Crystal	Space group	Method	Result
Ag5Zn6Ga	#71	r²SCAN	ε″ (interband, 0.5 eV) 86; ε″ (interband, 0.75 eV) 57; ε″ (interband, 1 eV) 39; ε″ (interband, 1.25 eV) 27; ε″ (interband, 1.5 eV) 22; ε″ (interband, 2 eV) 19
CaRh2Al10	#63	r²SCAN	ε″ (interband, 0.5 eV) 52; ε″ (interband, 0.75 eV) 45; ε″ (interband, 1 eV) 41; ε″ (interband, 1.25 eV) 39; ε″ (interband, 1.5 eV) 36; ε″ (interband, 2 eV) 38
SrMgAl4	#191	r²SCAN	ε″ (interband, 0.5 eV) 30; ε″ (interband, 0.75 eV) 17; ε″ (interband, 1 eV) 18; ε″ (interband, 1.25 eV) 18; ε″ (interband, 1.5 eV) 23; ε″ (interband, 2 eV) 24
Ba2PdPtIn4	Amm2	r²SCAN	ε″ (interband, 0.5 eV) 59; ε″ (interband, 0.75 eV) 41; ε″ (interband, 1 eV) 30; ε″ (interband, 1.25 eV) 26; ε″ (interband, 1.5 eV) 19; ε″ (interband, 2 eV) 14
VRhIr6	#123	r²SCAN	ε″ (interband, 0.5 eV) 173; ε″ (interband, 0.75 eV) 88; ε″ (interband, 1 eV) 67; ε″ (interband, 1.25 eV) 50; ε″ (interband, 1.5 eV) 50; ε″ (interband, 2 eV) 42
LiPdH	#123	r²SCAN	ε″ (interband, 3 eV) 11; ε″ (interband, 5 eV) 3.7
In2GaF8	C2/m	r²SCAN	ε″ (interband, 3 eV) 0.27; ε″ (interband, 5 eV) 0.15
Y2MgAu3Zn4	P-4m2	r²SCAN	ε″ (interband, 3 eV) 8.9; ε″ (interband, 5 eV) 5.8
Au3Sn2Sb2	#12	r²SCAN+rVV10	ε″ (interband, 3 eV) 10; ε″ (interband, 5 eV) 4.7
Ba2PdAgSb2	#187	r²SCAN+rVV10	ε″ (interband, 3 eV) 5.9; ε″ (interband, 5 eV) 6.5